DFT results

r2SCAN+rVV10 run on orthorhombic TiGe2 (111) covered by hexagonal YGa2 (10-11) finished: work per unit area to separate the interface into two free surfaces = 1.87 J/m^2, minimum distance across the interface d_min = 2.37 Å, contact potential difference Φ(YGa2) − Φ(TiGe2) = -0.32 eV
r2SCAN+rVV10 run on Pd(111) on MgTiO3(0001) (ilmenite structure) (remark: this method failed a lab check: a work of adhesion's change between two substrates) finished: reversible work per unit area to separate the interface into two free surfaces = 1.00 J/m^2, work of adhesion Wad (at most 2γ_metal) = 1.00 J/m^2, contact angle = 118 deg
r2SCAN+rVV10 run on rhombohedral LaAlO3 (10-14) covered by cubic GaN (110) finished: work per unit area to separate the interface into two free surfaces = 2.26 J/m^2, minimum distance across the interface d_min = 1.86 Å, interfacial dipole energy = 0.88 eV
r2SCAN+rVV10 run on cubic La2O3 (110) covered by cubic ZnSe (110) finished: work per unit area to separate the interface into two free surfaces = 1.21 J/m^2, minimum distance across the interface d_min = 1.93 Å, interfacial dipole energy = 2.82 eV
r2SCAN+rVV10 run on P6/mmm TiB2(10-11) on P4/mmm TiAl(110) finished: work per unit area to separate the interface into two free surfaces = 3.75 J/m^2, minimum distance across the interface d_min = 2.15 Å, contact potential difference Φ(TiB2) − Φ(TiAl) = 0.42 eV
r2SCAN+rVV10 run on aluminium diboride-structured MgB2 (10−11) covered by Na (110) finished: reversible work per unit area to separate the interface into two free surfaces = 1.04 J/m^2, work of adhesion Wad (at most 2γ_metal) = 0.53 J/m^2, contact angle = 0 deg, separation between the metal and substrate slabs = 2.28 Å
r2SCAN+rVV10 run on Pnma GeSe(100) on P-62m CaP(10-10), fit 2 finished: work per unit area to separate the interface into two free surfaces = 1.04 J/m^2, minimum distance across the interface d_min = 2.40 Å, interfacial dipole energy = 0.896 eV
r2SCAN+rVV10 run on tetragonal CuBSe2 (101) covered by cubic SrTiO3 (100) finished: work per unit area to separate the interface into two free surfaces = 0.715 J/m^2, minimum distance across the interface d_min = 1.95 Å, interfacial dipole energy = -0.552 eV
r2SCAN+rVV10 run on F-43m BeSe(110) on Fm-3m Mg2Si(110) finished: work per unit area to separate the interface into two free surfaces = 0.45 J/m^2, minimum distance across the interface d_min = 2.41 Å, interfacial dipole energy = 0.75 eV
r2SCAN+rVV10 run on hexagonal CdS (10-10) covered by tetragonal SnF4 (001) finished: work per unit area to separate the interface into two free surfaces = 0.24 J/m^2, minimum distance across the interface d_min = 2.90 Å, interfacial dipole energy = 0.75 eV
r2SCAN+rVV10 run on hexagonal Ti2GaC (0001) covered by hexagonal Ti2AlC (0001) finished: work per unit area to separate the interface into two free surfaces = 4.97 J/m^2, minimum distance across the interface d_min = 2.80 Å, contact potential difference Φ(Ti2AlC) − Φ(Ti2GaC) = 0.27 eV
r2SCAN+rVV10 run on rhombohedral NaYS2 (10-14) covered by δ-ZnCl2 (010) finished: work per unit area to separate the interface into two free surfaces = 0.55 J/m^2, minimum distance across the interface d_min = 2.28 Å, interfacial dipole energy = 1.64 eV